First-principles data

formula; symmetry; method; result
Al2Pd4HfLa; P-6m2, no. 187; DFT (r2SCAN); "main component V_zz of the EFG tensor at La -14.0 ×10²¹ V/m²; EFG asymmetry (La) 0.00; magnitude of C_Q(La) 69.9 MHz; highest zero-field quadrupole resonance frequency of the La nuclei 15.0 MHz; main component V_zz of the EFG tensor at Hf -15.2 ×10²¹ V/m²; EFG asymmetry (Hf) 0.00"
PdSe2 (palladium diselenide); R-3m, no. 166; r2SCAN+rVV10; "main component V_zz of the EFG tensor at Se -0.13 ×10²¹ V/m²; EFG asymmetry (Se) 0.04"